DFT (r2SCAN) run on EuFe4P12 (No. 204) finished: plasma frequency ω_p = 1.38 eV, v_F,rms = 2.22 ×10⁵ m/s, product of electrical resistivity ρ and carrier mean free path λ = 65.8 ×10⁻¹⁶ Ω m², spin polarisation of the current = 0.0 %